Calculated properties

Compound & Space group & Method & Result \\
\hline
KMn$_2$VCl$_8$ & No. 12 & r2SCAN+U+rVV10 & nearest neighbours (V–Cl) 2.36 Å; nearest neighbours (Mn–Cl) 2.40 Å; nearest neighbours (K–Cl) 3.08 Å \\
L10 CoPd & - & r²SCAN & nearest neighbours (Co–Co) 2.64 Å; nearest neighbours (Pd–Pd) 2.64 Å \\